Computed values

[HSE06 hybrid DFT] CaY₂O₄ in Fd3̄m: magnetic moment = 0.00 μB per formula unit
[r2SCAN+U] Mg₂Ni₄PtO₈ in I4/mmm: net magnetic moment = 0.00 μB/formula unit